compound  space group  method  energy above hull [meV/atom]  cohesive energy [eV/atom]  density [g/cm³]  formation energy with spin-orbit coupling [eV/atom]
Rb₂Tl₃PuO₆  No. 12  r2SCAN  25  4.04  7.64  -1.718